First-principles data

When valence-band holes in ordered Ge0.1875Si0.8125 in P1 is calculated with r²SCAN + SOC (remark: The undoped crystal's own electrons and holes change the coefficient by 10 μV/K or more up to 10¹⁹ per cm³ at 900 K, and the second set's often at heavier doping and lower temperature too. Those values hang on the gap, and on giving electrons and holes the same relaxation time. r2SCAN usually makes a gap too narrow. HSE06 gives these bands a gap of 1.06 eV), the highest power factor normalised by the relaxation time at 300 K is 13 ×10¹⁰ W/(m K² s), the highest power factor normalised by the relaxation time at 600 K is 35 ×10¹⁰ W/(m K² s) and the highest power factor normalised by the relaxation time at 900 K is 58 ×10¹⁰ W/(m K² s).

We ran r²SCAN+U on Li5Ni3Co2O10 in P-1 and found that its mean Li Bader volume is 2.8 Å3, its mean Ni Bader volume is 8.0 Å3, its mean Co Bader volume is 6.6 Å3 and its mean O Bader volume is 11.5 Å3.

We ran HSE06 hybrid DFT on C_Ge in Ge0.3333O0.6667 glass (arithmetic mean over sites) (remark: this method missed its lab check; a learned potential made the glass; only 3 of 6 sites gave a value) and found that its -1 → 0 charge transition level above the valence band top, atoms fixed in the relaxed structure of charge state -1 is 2.10 eV and its vertical CTL (-1 → 0) depth from the CBM is 3.11 eV.

We ran r²SCAN+rVV10 shifted to the HSE06 gap on RbPb2LaCl8 in Pmmm and found that its long-wavelength refractive index is 1.93, its optical dielectric constant is 3.73, its real part of the complex refractive index at 589 nm is 1.99, its zero-frequency electronic birefringence Δn(0) is 0.012, its Δn at 589 nm is 0.013 and its V-number is 25.

We ran HSE06+BSE on C6H18N8O6S2 in P-1 and found that its Eb (lowest direct exciton) is 2.378 eV and its lowest bright exciton energy is 3.483 eV.

We ran r2SCAN meta-GGA on Ta2Ru3 in I4/mmm and found that its real part of the dielectric constant at a wavelength of 633 nm is 15 and its imaginary part of the dielectric constant at a wavelength of 633 nm is 27.

We ran HSE06 hybrid DFT on a neutral I vacancy (5-fold site) in Rb2PdI6 in I4/m (36-atom cell) (remark: doubtful) and found that its calculated largest spacing between adjacent energy levels near the Fermi level is 0.793 eV and its calculated electronic gap between occupied and empty levels is 0.793 eV.

When O 1s core electrons in AsPO4 in Pnma is calculated with HSE06 hybrid DFT, the core-level binding energy referenced to the VBM is 528.08 eV.

When CsLaGe2O6 in C2/c is calculated with r2SCAN meta-GGA, the mean Cs Bader volume is 31.2 Å3, the mean La Bader volume is 18.9 Å3, the mean Ge Bader volume is 8.3 Å3 and the mean O Bader volume is 16.7 Å3.

When V4CoIr5 in P4/mmm is calculated with r2SCAN meta-GGA, the plasma frequency ωp is 6.01 eV, the root mean square (RMS) electron velocity on the Fermi surface is 4.39 ×10⁵ m/s, the ρλ is 6.46 ×10⁻¹⁶ Ω m², the minimum plasma frequency is 4.28 eV, the ħω_p (max) is 6.71 eV and the electrical resistivity times electron mean free path (ρ·λ) for transport along the best axis is 5.09 ×10⁻¹⁶ Ω m².

When LiZr3 in P63/mmc is calculated with DFT (PBEsol), the K0 is 75 GPa.

We ran r2SCAN meta-GGA on AlGa3P3As in Pm (remark: without LO-TO splitting) and found that its maximum zone-center phonon frequency (no LO-TO splitting) is 439 cm^-1.